Simulation summary

SevenNet-0 (machine-learned potential) predicts that AuCu3-type ThSn₃ has a volume of the conventional unit cell of 107.8 Å³ and a number of formula units Z of 1. r2SCAN+D3(BJ) predicts that monoclinic YAuS₂ (space group P2/m) has a unit cell volume (Z = 2) of 183.0 Å³.